{"formula": "BaCdFSb", "sg": "P4/nmm", "xc": "r2SCAN+rVV10", "constant-volume heat capacity at 50 K [J/(mol K)]": 45.2, "constant-volume heat capacity at 100 K [J/(mol K)]": 75.6, "constant-volume heat capacity at 200 K [J/(mol K)]": 92.0, "constant-volume heat capacity at 298 K [J/(mol K)]": 96.0, "constant-volume heat capacity at 600 K [J/(mol K)]": 98.8, "constant-volume heat capacity at 1000 K [J/(mol K)]": 99.6}
{"formula": "Ba5SSe4", "sg": "Immm", "xc": "r2SCAN+rVV10", "constant-volume heat capacity at 50 K [J/(mol K)]": 128, "constant-volume heat capacity at 100 K [J/(mol K)]": 205, "constant-volume heat capacity at 200 K [J/(mol K)]": 237, "constant-volume heat capacity at 298 K [J/(mol K)]": 244, "constant-volume heat capacity at 600 K [J/(mol K)]": 248, "constant-volume heat capacity at 1000 K [J/(mol K)]": 249}
{"formula": "luzonite-type In3GaAs4", "sg": "P-43m", "xc": "r2SCAN+rVV10", "constant-volume heat capacity at 50 K [J/(mol K)]": 68.8, "constant-volume heat capacity at 100 K [J/(mol K)]": 132.0, "constant-volume heat capacity at 200 K [J/(mol K)]": 176.8, "constant-volume heat capacity at 298 K [J/(mol K)]": 188.8, "constant-volume heat capacity at 600 K [J/(mol K)]": 196.8, "constant-volume heat capacity at 1000 K [J/(mol K)]": 198.4}
{"formula": "BiCs2SbSr2", "sg": "P4mm", "xc": "r2SCAN+rVV10", "constant-volume heat capacity at 50 K [J/(mol K)]": 103.8, "constant-volume heat capacity at 100 K [J/(mol K)]": 134.4, "constant-volume heat capacity at 200 K [J/(mol K)]": 145.2, "constant-volume heat capacity at 298 K [J/(mol K)]": 147.6, "constant-volume heat capacity at 600 K [J/(mol K)]": 149.4, "constant-volume heat capacity at 1000 K [J/(mol K)]": 149.4}
{"formula": "Ag6HfF12", "sg": "R-3", "xc": "DFT-r2SCAN", "constant-volume heat capacity at 50 K [J/(mol K)]": 173, "constant-volume heat capacity at 100 K [J/(mol K)]": 300, "constant-volume heat capacity at 200 K [J/(mol K)]": 401, "constant-volume heat capacity at 298 K [J/(mol K)]": 435, "constant-volume heat capacity at 600 K [J/(mol K)]": 464, "constant-volume heat capacity at 1000 K [J/(mol K)]": 469}
{"formula": "2H-silver aluminate (AgAlO2)", "xc": "DFT-r2SCAN", "constant-volume heat capacity at 50 K [J/(mol K)]": 10.8, "constant-volume heat capacity at 100 K [J/(mol K)]": 26.4, "constant-volume heat capacity at 200 K [J/(mol K)]": 55.2, "constant-volume heat capacity at 298 K [J/(mol K)]": 72.8, "constant-volume heat capacity at 600 K [J/(mol K)]": 91.2, "constant-volume heat capacity at 1000 K [J/(mol K)]": 96.4}
{"formula": "GaNbO6Sr2", "sg": "C2/m", "xc": "DFT-r2SCAN", "constant-volume heat capacity at 50 K [J/(mol K)]": 35, "constant-volume heat capacity at 100 K [J/(mol K)]": 93, "constant-volume heat capacity at 200 K [J/(mol K)]": 165, "constant-volume heat capacity at 298 K [J/(mol K)]": 200, "constant-volume heat capacity at 600 K [J/(mol K)]": 234, "constant-volume heat capacity at 1000 K [J/(mol K)]": 244}
{"formula": "SeTe3Zn4", "sg": "P-43m", "xc": "r2SCAN+rVV10", "constant-volume heat capacity at 50 K [J/(mol K)]": 78.4, "constant-volume heat capacity at 100 K [J/(mol K)]": 144.0, "constant-volume heat capacity at 200 K [J/(mol K)]": 182.4, "constant-volume heat capacity at 298 K [J/(mol K)]": 191.2, "constant-volume heat capacity at 600 K [J/(mol K)]": 197.6, "constant-volume heat capacity at 1000 K [J/(mol K)]": 199.2}
{"formula": "CrGaO3", "sg": "C2/c", "xc": "r2SCAN+U", "constant-volume heat capacity at 50 K [J/(mol K)]": 7.5, "constant-volume heat capacity at 100 K [J/(mol K)]": 28.5, "constant-volume heat capacity at 200 K [J/(mol K)]": 66.0, "constant-volume heat capacity at 298 K [J/(mol K)]": 88.5, "constant-volume heat capacity at 600 K [J/(mol K)]": 113.5, "constant-volume heat capacity at 1000 K [J/(mol K)]": 120.5}
{"formula": "C9H6N12S4Zn4", "sg": "R3m", "xc": "r2SCAN+rVV10", "constant-volume heat capacity at 50 K [J/(mol K)]": 119, "constant-volume heat capacity at 100 K [J/(mol K)]": 242, "constant-volume heat capacity at 200 K [J/(mol K)]": 378, "constant-volume heat capacity at 298 K [J/(mol K)]": 466, "constant-volume heat capacity at 600 K [J/(mol K)]": 648, "constant-volume heat capacity at 1000 K [J/(mol K)]": 749}
{"formula": "LiNbO3-type manganese metastannate (MnSnO3)", "xc": "r2SCAN+U", "constant-volume heat capacity at 50 K [J/(mol K)]": 12.5, "constant-volume heat capacity at 100 K [J/(mol K)]": 40.0, "constant-volume heat capacity at 200 K [J/(mol K)]": 78.5, "constant-volume heat capacity at 298 K [J/(mol K)]": 98.0, "constant-volume heat capacity at 600 K [J/(mol K)]": 116.5, "constant-volume heat capacity at 1000 K [J/(mol K)]": 121.5}
{"formula": "WMo3Te4S4", "sg": "P-6m2", "xc": "r2SCAN+rVV10", "constant-volume heat capacity at 50 K [J/(mol K)]": 64, "constant-volume heat capacity at 100 K [J/(mol K)]": 152, "constant-volume heat capacity at 200 K [J/(mol K)]": 240, "constant-volume heat capacity at 298 K [J/(mol K)]": 270, "constant-volume heat capacity at 600 K [J/(mol K)]": 292, "constant-volume heat capacity at 1000 K [J/(mol K)]": 296}
{"formula": "BaMnSe4Si", "sg": "P21/m", "xc": "r2SCAN+rVV10", "constant-volume heat capacity at 50 K [J/(mol K)]": 74.2, "constant-volume heat capacity at 100 K [J/(mol K)]": 120.4, "constant-volume heat capacity at 200 K [J/(mol K)]": 152.6, "constant-volume heat capacity at 298 K [J/(mol K)]": 163.1, "constant-volume heat capacity at 600 K [J/(mol K)]": 171.5, "constant-volume heat capacity at 1000 K [J/(mol K)]": 173.6}
{"formula": "CaAlSiO4(OH)", "sg": "P212121", "xc": "DFT-r2SCAN", "constant-volume heat capacity at 50 K [J/(mol K)]": 7.2, "constant-volume heat capacity at 100 K [J/(mol K)]": 37.8, "constant-volume heat capacity at 200 K [J/(mol K)]": 96.3, "constant-volume heat capacity at 298 K [J/(mol K)]": 135.0, "constant-volume heat capacity at 600 K [J/(mol K)]": 186.3, "constant-volume heat capacity at 1000 K [J/(mol K)]": 206.1}
{"formula": "Rb2MnF5", "sg": "P4/mmm", "xc": "r2SCAN+U", "constant-volume heat capacity at 50 K [J/(mol K)]": 64.0, "constant-volume heat capacity at 100 K [J/(mol K)]": 111.2, "constant-volume heat capacity at 200 K [J/(mol K)]": 156.8, "constant-volume heat capacity at 298 K [J/(mol K)]": 176.0, "constant-volume heat capacity at 600 K [J/(mol K)]": 192.8, "constant-volume heat capacity at 1000 K [J/(mol K)]": 196.8}
{"formula": "chromium pentafluoride (CrF5)", "sg": "Pbcm", "xc": "r2SCAN+U+rVV10", "constant-volume heat capacity at 50 K [J/(mol K)]": 27.6, "constant-volume heat capacity at 100 K [J/(mol K)]": 57.6, "constant-volume heat capacity at 200 K [J/(mol K)]": 94.8, "constant-volume heat capacity at 298 K [J/(mol K)]": 115.2, "constant-volume heat capacity at 600 K [J/(mol K)]": 138.0, "constant-volume heat capacity at 1000 K [J/(mol K)]": 145.2}
{"formula": "BiO4Zr", "sg": "P-1", "xc": "DFT-r2SCAN", "constant-volume heat capacity at 50 K [J/(mol K)]": 21.6, "constant-volume heat capacity at 100 K [J/(mol K)]": 52.8, "constant-volume heat capacity at 200 K [J/(mol K)]": 97.2, "constant-volume heat capacity at 298 K [J/(mol K)]": 119.4, "constant-volume heat capacity at 600 K [J/(mol K)]": 140.4, "constant-volume heat capacity at 1000 K [J/(mol K)]": 146.4}
{"formula": "Y3Mg7Ru", "sg": "P63/mmc", "xc": "DFT-r2SCAN", "constant-volume heat capacity at 50 K [J/(mol K)]": 80, "constant-volume heat capacity at 100 K [J/(mol K)]": 180, "constant-volume heat capacity at 200 K [J/(mol K)]": 243, "constant-volume heat capacity at 298 K [J/(mol K)]": 260, "constant-volume heat capacity at 600 K [J/(mol K)]": 271, "constant-volume heat capacity at 1000 K [J/(mol K)]": 273}
{"formula": "K3PuO4(OH)2·2H2O", "sg": "P21/c", "xc": "DFT-r2SCAN", "constant-volume heat capacity at 50 K [J/(mol K)]": 70, "constant-volume heat capacity at 100 K [J/(mol K)]": 151, "constant-volume heat capacity at 200 K [J/(mol K)]": 234, "constant-volume heat capacity at 298 K [J/(mol K)]": 283, "constant-volume heat capacity at 600 K [J/(mol K)]": 351, "constant-volume heat capacity at 1000 K [J/(mol K)]": 389}
{"formula": "AsBePSi", "sg": "I212121", "xc": "DFT-r2SCAN", "constant-volume heat capacity at 50 K [J/(mol K)]": 10.4, "constant-volume heat capacity at 100 K [J/(mol K)]": 30.8, "constant-volume heat capacity at 200 K [J/(mol K)]": 61.6, "constant-volume heat capacity at 298 K [J/(mol K)]": 78.0, "constant-volume heat capacity at 600 K [J/(mol K)]": 93.2, "constant-volume heat capacity at 1000 K [J/(mol K)]": 97.2}
{"formula": "ZnSiSb2", "sg": "I-42d", "xc": "r2SCAN+rVV10", "constant-volume heat capacity at 50 K [J/(mol K)]": 33.6, "constant-volume heat capacity at 100 K [J/(mol K)]": 61.2, "constant-volume heat capacity at 200 K [J/(mol K)]": 84.8, "constant-volume heat capacity at 298 K [J/(mol K)]": 92.4, "constant-volume heat capacity at 600 K [J/(mol K)]": 97.6, "constant-volume heat capacity at 1000 K [J/(mol K)]": 99.2}
{"formula": "Sb4Se3Te3", "sg": "Cm", "xc": "r2SCAN+rVV10", "constant-volume heat capacity at 50 K [J/(mol K)]": 138, "constant-volume heat capacity at 100 K [J/(mol K)]": 209, "constant-volume heat capacity at 200 K [J/(mol K)]": 238, "constant-volume heat capacity at 298 K [J/(mol K)]": 244, "constant-volume heat capacity at 600 K [J/(mol K)]": 248, "constant-volume heat capacity at 1000 K [J/(mol K)]": 249}
{"formula": "BiCaFSe2", "sg": "P4/nmm", "xc": "r2SCAN+rVV10", "constant-volume heat capacity at 50 K [J/(mol K)]": 47.0, "constant-volume heat capacity at 100 K [J/(mol K)]": 86.0, "constant-volume heat capacity at 200 K [J/(mol K)]": 111.5, "constant-volume heat capacity at 298 K [J/(mol K)]": 118.5, "constant-volume heat capacity at 600 K [J/(mol K)]": 123.0, "constant-volume heat capacity at 1000 K [J/(mol K)]": 124.0}
{"formula": "BaGaOP", "sg": "P3m1", "xc": "DFT-r2SCAN", "constant-volume heat capacity at 50 K [J/(mol K)]": 26.4, "constant-volume heat capacity at 100 K [J/(mol K)]": 52.0, "constant-volume heat capacity at 200 K [J/(mol K)]": 78.4, "constant-volume heat capacity at 298 K [J/(mol K)]": 88.4, "constant-volume heat capacity at 600 K [J/(mol K)]": 96.8, "constant-volume heat capacity at 1000 K [J/(mol K)]": 98.8}